{"compound": "monoclinic lithium fluorosulfonate", "space_group": "C2/m", "system": "holes", "method": "HSE06 with spin–orbit coupling", "remark": "The holes are so heavy that they may hop rather than move in bands, which the calculation assumes", "Seebeck coefficient at 900 K and a carrier concentration of 1e+18 cm⁻³ [μV K⁻¹]": 840, "Seebeck coefficient at 900 K and a carrier concentration of 1e+19 cm⁻³ [μV K⁻¹]": 642, "Seebeck coefficient at 900 K and a carrier concentration of 1e+20 cm⁻³ [μV K⁻¹]": 444, "Seebeck coefficient at 900 K and a carrier concentration of 1e+21 cm⁻³ [μV K⁻¹]": 245}
{"compound": "CaP7", "space_group": "P21/c", "system": "(10-2) surface, ending in CaP over 2 P, from the bulk band edges", "method": "HSE06", "E_vac − E_VBM [eV]": 4.7}
{"compound": "orthorhombic Cs4P2Se6·4H2O", "space_group": "Pnnm", "method": "HSE06", "calculated smallest direct gap [eV]": 2.75, "calculated fundamental gap including spin–orbit effects [eV]": 2.72}
{"compound": "gamma-GaSe", "space_group": "R3m", "system": "electrons", "method": "r2SCAN with spin–orbit coupling", "maximum S²σ/τ at 300 K [×10¹⁰ W/(m K² s)]": 22, "maximum S²σ/τ at 600 K [×10¹⁰ W/(m K² s)]": 57, "maximum S²σ/τ at 900 K [×10¹⁰ W/(m K² s)]": 93}
{"compound": "tetragonal Na2CdSnS4", "space_group": "I-4", "method": "r2SCAN+rVV10 and r2SCAN", "remark": "signs depend on the cell's orientation", "piezoelectric tensor component e14 [C m⁻²]": 0.27, "piezoelectric tensor component e15 [C m⁻²]": 0.01, "piezoelectric tensor component e31 [C m⁻²]": 0.02, "piezoelectric tensor component e36 [C m⁻²]": 0.74}
{"compound": "tetragonal Ca4Ti3VN8", "space_group": "P4mm", "system": "double counting: fixed, bands: r2scan, kelvin: 600", "method": "r2SCAN+DMFT at 600 K with a fixed double counting", "spectral weight on magnetic ions normalised to the total at the poorer edge of the DMFT energy gap, assigned 0 if there is no gap or a broad band sets it [%]": 0.00}
{"compound": "trigonal Sr2CdZnO2S2", "space_group": "P3m1", "method": "r2SCAN shifted to the HSE06 gap", "ordinary index no at 589 nm (E ⊥ c)": 2.20, "RI at 589 nm (along c)": 2.09}
{"compound": "orthorhombic Rh6ZnPt", "space_group": "Cmmm", "method": "PBEsol+DMFT", "max. long-lived d moment (PM state) [μB]": 0.148, "maximum instantaneous local moment of a d shell [μB]": 1.292, "ratio of the quasiparticle effective mass to the band mass": 1.201}
{"compound": "Ag2CuSn2", "space_group": "I4mm", "method": "vdW-DF-C09", "remark": "doubtful: it includes the strain energy of another functional's geometry", "formation energy from the elements [eV per atom]": 0.1}
{"compound": "orthorhombic MnNi4", "space_group": "Immm", "method": "r2SCAN with spin–orbit coupling", "spin magnetization [T]": 1.36, "measured": "Ni0.8Mn0.2 (alloy): saturation moment per atom = 0.43 μB (96 K, at elevated temperature, not extrapolated to 0 K, magnetization)"}
{"compound": "tetragonal W2Mo2GeSi7", "space_group": "P4mm", "method": "r2SCAN+D3(BJ)-ATM", "average volume per atom [Å^3/atom]": 13}
{"compound": "orthorhombic Ho3GaO6", "space_group": "Cmc2_1", "method": "r2SCANh", "remark": "4f levels left out", "calculated smallest direct gap [eV]": 5.33, "calculated fundamental gap including spin–orbit effects [eV]": 5.18}